Computed values

| crystal | symmetry | theory | result |
|---|---|---|---|
| AlNiRhTi | F-43m | DFT-r2SCAN | elastic stiffness C11 241 GPa; elastic stiffness C12 171 GPa; elastic stiffness C44 116 GPa |
| Cs2Cu(SeO4)2·4H2O | P21/c | DFT-r2SCAN | elastic stiffness C11 36.9 GPa; elastic stiffness C12 11.6 GPa; elastic stiffness C13 15.3 GPa; elastic stiffness C22 30.5 GPa; elastic stiffness C23 20.8 GPa; elastic stiffness C33 40.7 GPa |
| Cr2GaMnN | Pmm2 | DFT-r2SCAN | elastic stiffness C11 223 GPa; elastic stiffness C12 39.7 GPa; elastic stiffness C13 63.5 GPa; elastic stiffness C22 221 GPa; elastic stiffness C23 52.1 GPa; elastic stiffness C33 245 GPa |
| Al2CCo2La2 | C2/m | DFT-r2SCAN | elastic stiffness C46 4.8 GPa |
| BaSr3Si2 | Pmc21 | DFT-r2SCAN | elastic stiffness C44 17.0 GPa; elastic stiffness C55 24.1 GPa; elastic stiffness C66 16.5 GPa |
| CrGa2Te4 | P-3m1 | r2SCAN+rVV10 | elastic stiffness C11 66.0 GPa; elastic stiffness C12 30.1 GPa; elastic stiffness C13 14.2 GPa; elastic stiffness C33 49.5 GPa; elastic stiffness C14 4.4 GPa |
| CrZr4 | I4/m | DFT-r2SCAN | elastic stiffness C11 118 GPa; elastic stiffness C12 53.1 GPa; elastic stiffness C13 77.9 GPa; elastic stiffness C33 121 GPa; elastic stiffness C44 41.9 GPa; elastic stiffness C66 27.8 GPa |
| ScIr2Zn | P4/mmm | DFT-r2SCAN | elastic stiffness C11 274 GPa; elastic stiffness C12 142 GPa; elastic stiffness C13 183 GPa; elastic stiffness C33 226 GPa; elastic stiffness C44 94.2 GPa; elastic stiffness C66 121 GPa |
| AlCu4Mn | Cmmm | DFT-r2SCAN | elastic stiffness C11 278 GPa; elastic stiffness C12 114 GPa; elastic stiffness C13 26.3 GPa; elastic stiffness C22 193 GPa; elastic stiffness C23 117 GPa; elastic stiffness C33 279 GPa |
| GeMoSc | Pnma | DFT-r2SCAN | elastic stiffness C11 241 GPa; elastic stiffness C12 109 GPa; elastic stiffness C13 79.7 GPa; elastic stiffness C22 187 GPa; elastic stiffness C23 97.2 GPa; elastic stiffness C33 294 GPa |
| MnPdS2 | R-3m | DFT-r2SCAN | elastic stiffness C11 92.4 GPa; elastic stiffness C12 26.7 GPa; elastic stiffness C13 46.3 GPa; elastic stiffness C33 301 GPa; elastic stiffness C44 13.3 GPa; elastic stiffness C14 2.1 GPa |
| Bi4O7 | P-1 | DFT-r2SCAN | elastic stiffness C11 145 GPa; elastic stiffness C12 37.3 GPa; elastic stiffness C13 53.4 GPa; elastic stiffness C22 114 GPa; elastic stiffness C23 63.2 GPa; elastic stiffness C33 177 GPa |
| RbS3Te | P-1 | r2SCAN+rVV10 | elastic stiffness C24 -3.7 GPa; elastic stiffness C25 0.2 GPa; elastic stiffness C26 2.7 GPa; elastic stiffness C34 5.1 GPa; elastic stiffness C35 -2.6 GPa; elastic stiffness C36 -1.3 GPa |
| Ag2ZnGaS4 | I-4 | DFT-r2SCAN | elastic stiffness C16 0.0 GPa |
| Pd3Y2 | Immm | DFT-r2SCAN | elastic stiffness C11 133 GPa; elastic stiffness C12 98.4 GPa; elastic stiffness C13 85.3 GPa; elastic stiffness C22 142 GPa; elastic stiffness C23 75.2 GPa; elastic stiffness C33 151 GPa |
| CoLi8O6 | P63cm | r2SCAN+U | elastic stiffness C11 146 GPa; elastic stiffness C12 50.8 GPa; elastic stiffness C13 45.2 GPa; elastic stiffness C33 144 GPa; elastic stiffness C44 57.3 GPa |
| IrLaO6Sr2 | R-3 | DFT-r2SCAN | elastic stiffness C11 215 GPa; elastic stiffness C12 112 GPa; elastic stiffness C13 88.9 GPa; elastic stiffness C33 171 GPa; elastic stiffness C44 38.0 GPa; elastic stiffness C14 -23.8 GPa |
| BaNiS3Sc | P-1 | DFT-r2SCAN | elastic stiffness C44 34.1 GPa; elastic stiffness C55 34.2 GPa; elastic stiffness C66 48.5 GPa; elastic stiffness C14 1.4 GPa; elastic stiffness C15 1.3 GPa; elastic stiffness C16 -1.0 GPa |
| GeHf2Sb3 | P-4m2 | DFT-r2SCAN | elastic stiffness C11 163 GPa; elastic stiffness C12 80.2 GPa; elastic stiffness C13 51.3 GPa; elastic stiffness C33 206 GPa; elastic stiffness C44 31.8 GPa; elastic stiffness C66 93.8 GPa |
| Ga2SZr4 | C2/m | DFT-r2SCAN | elastic stiffness C44 83.5 GPa; elastic stiffness C55 64.5 GPa; elastic stiffness C66 106 GPa; elastic stiffness C15 17.4 GPa; elastic stiffness C25 -0.2 GPa; elastic stiffness C35 -17.5 GPa |
| Sr2RhCuAl4 | Amm2 | DFT-r2SCAN | elastic stiffness C44 29.4 GPa; elastic stiffness C55 29.7 GPa; elastic stiffness C66 63.2 GPa |
| MoRh2Pt2 | C2/m | DFT-r2SCAN | elastic stiffness C44 180 GPa; elastic stiffness C55 123 GPa; elastic stiffness C66 161 GPa; elastic stiffness C15 32.3 GPa; elastic stiffness C25 1.9 GPa; elastic stiffness C35 -31.9 GPa |
| YAlSi | Cmcm | DFT-r2SCAN | elastic stiffness C44 62.1 GPa; elastic stiffness C55 53.1 GPa; elastic stiffness C66 92.1 GPa |
| CoMnS3 | P-1 | DFT-r2SCAN | elastic stiffness C45 -2.9 GPa; elastic stiffness C46 -2.0 GPa; elastic stiffness C56 -12.4 GPa |